Simulation summary

Formula  Space group  Functional  Unit cell volume [Å³]  Number of formula units Z
Li2GaAlO4  I-4, tetragonal  PBEsol  166.8  2